{"compound": "InAlW2S8", "space_group": "Cm, No. 8", "method": "r2SCAN-L", "photon energy at which the absorption coefficient reaches 10 μm⁻¹ [eV]": 1.118, "reflectance R at λ = 589 nm [%]": 42.89, "589 nm refractive index": 3.195, "absorption index k at 589 nm": 2.186, "193 nm refractive index": 2.190, "absorption index k at 193 nm": 1.779}